Computed values

Compound  Space group  System  Functional  Remark  Result
Rh2CaO4  Pnma  300 K  r2SCAN  -  median speed of heat-carrying phonons along the highest-κ direction 2.9 km s⁻¹; median relaxation time of heat-carrying phonons along the highest-κ direction 7.7 ps
GaInTe3  Cc  -  r²SCAN + spin-orbit coupling  The undoped crystal's own electrons and holes change the coefficient by 10 μV/K or more up to 10¹⁸ per cm³ at 900 K, and the second set's often at heavier doping and lower temperature too. Those values hang on the gap, and on giving electrons and holes the same relaxation time. r2SCAN usually makes a gap too narrow. HSE06 gives these bands a gap of 1.18 eV  relaxation-time-normalized electrical conductivity of the undoped crystal along its most conductive axis at 600 K 0.0030 ×10¹⁸ per Ω m s; relaxation-time-normalized electrical conductivity of the undoped crystal along its most conductive axis at 900 K 0.084 ×10¹⁸ per Ω m s; undoped σ/τ along the second-best conducting axis at 600 K 0.0012 ×10¹⁸ per Ω m s; undoped σ/τ along the second-best conducting axis at 900 K 0.035 ×10¹⁸ per Ω m s; undoped electrical conductivity over relaxation time along the third principal axis at 600 K 0.00083 ×10¹⁸ per Ω m s; undoped electrical conductivity over relaxation time along the third principal axis at 900 K 0.025 ×10¹⁸ per Ω m s
AmPuRa2O6  Fm-3m  -  r2SCAN  -  net magnetic moment μ 0.00 μB per atom
Bi2GaScS6  Pm  -  r²SCAN+rVV10+SOC  -  direction-averaged hole mass m_h (harmonic mean) 0.602 m_e; mixing enthalpy with respect to P21/m ScBiS3 and P21/m GaBiS3 24.63 meV per atom
Mg3Rh2Ba  P6/mmm  -  HSE06  -  bulk modulus K 61 GPa
Hf0.619Mo0.381S2  P-3m1  random alloy  HSE06  -  calculated band-gap energy 0.29 eV
Al2SiTe  I-42d  -  r2SCAN  -  D_calc 3.30 g/cm^3; signed distance to the hull of all other phases (positive above) 37 meV per atom; E_coh 3.73 eV per atom
BaPd2Cu3  P6/mmm  neutral Cu vacancy, 36-atom cell, from the pure elements  PBEsol  -  ΔE_f 1.02 eV
Y2ZnTiO6  R-3  -  PBEsol  -  calculated direct gap E_g,dir 3.143 eV
RuMnScSi2  I-4m2  -  r2SCAN  -  main component V_zz of the EFG tensor at Sc -1.88 ×10²¹ V/m²; asymmetry parameter η of the Sc EFG tensor 0.00; absolute value of the nuclear quadrupole coupling constant of scandium 9.99 MHz; highest zero-field quadrupole resonance frequency of the Sc nuclei 2.14 MHz; main component V_zz of the EFG tensor at Mn 3.41 ×10²¹ V/m²; asymmetry parameter η of the Mn EFG tensor 0.00
Al3Cu4Ir3  P2/m  (100) slab, d_slab = 16.9 Å  HSE06  doubtful: it includes the strain energy of another functional's geometry  surface formation energy 1.93 J/m2
GaTi3  -  (111) film, thickness of about 9 Å, with substitution of the outermost Ga by Au  r2SCAN  -  density of states within about 0.2 eV of the Fermi energy 0.850 states/eV per atom; spin polarisation near the Fermi level -1.49 %; largest local magnetic moment (spin contribution) 0.828 Bohr magnetons
film of tetragonal Ta2Se(001) on cubic CdSe(110)  -  -  r²SCAN+rVV10 with HSE06 band edges  this method failed a lab check: a barrier's change between two metals on one substrate  n-type Schottky barrier -0.302 eV; p-type Schottky barrier 1.69 eV
PdPtAgTa  I-4m2  -  optPBE-vdW  -  density of states within about 0.2 eV of the Fermi energy 0.908 states/eV per atom; ⟨v_F⟩ 2.485 10⁵ m/s
wolframite-type scandium niobate  -  -  PBEsol  -  E_form -3.20 eV per atom
amorphous Al54Y24Si22 oxide  -  -  r²SCAN+rVV10  a learned potential made the glass  material density 3.464 g/cm^3; Young's modulus (Y) 114.456 GPa; average coordination number of the cations 4.900; mean nearest-neighbour bond distance 1.935 Å; ΔE_f -3.314 eV per atom
Ba5PdI4  C2/m  -  r²SCAN+rVV10  -  E_form -1.38 eV per atom
TaP4S4Cl5  P-1  -  r²SCAN+rVV10  -  effective hole mass 5° away from the [110] direction 1.9 m_e; effective hole mass 14° away from the [1−10] direction 2.7 m_e; out-of-plane hole effective mass (⊥ ab) 47 m_e
NiMg2O3  Immm  -  LDA  -  volume 8.9 Å^3/atom
zirconium triselenide  P2_1/m  As_Se, site multiplicity 2, Wyckoff letter e, coordinates 0.61 0.25 0.83  r²SCAN+rVV10 with HSE06 band edges  -  ZPL position for electron capture by a center of charge 0 0.54 eV; reorganisation energy λ for electron capture by a centre of charge 0 0.22 eV; mean phonon energy E_ph for capture of an electron by the 0 charge state 23 meV; lower limit of the Huang-Rhys parameter for electron capture at q = 0 9.5; classical CC-diagram barrier to nonradiative electron trapping by a defect of charge 0 0.11 eV; peak photon energy emitted if electron capture by the 0 charge state is radiative 0.32 eV
Cr2PrKO8  P-3m1  -  r2SCAN  -  average net Bader charge per K atom 0.90 e; average net Bader charge per Pr atom 2.35 e; average net Bader charge per Cr atom 2.21 e; average net Bader charge per O atom -0.96 e
Sc6Zn5Al  Cmmm  -  r2SCAN  -  modulus of rigidity 50.8 GPa; Young's modulus (Y) 126 GPa; Poisson ratio 0.24; D_calc 4.63 g/cm^3; bulk modulus of elasticity 82.0 GPa; universal anisotropic index 1.6
C4H14Cl4CuN2  P21/c  -  r²SCAN+rVV10  -  occupation n_2p per N atom 3.9; barycentre of the filled part of the N 2p band referenced to the valence band edge E_v -7.90 eV; occupation n_1s per H atom 0.6; barycentre of the filled part of the H 1s band referenced to the valence band edge E_v -6.05 eV; occupation n_3d per Cu atom 9.4; barycentre of the filled part of the Cu 3d band referenced to the valence band edge E_v -2.05 eV
LiBC4O8  Pnma  -  r2SCAN  -  E_above_hull 115 meV per atom; E_coh 5.86 eV per atom; D_calc 2.03 g/cm^3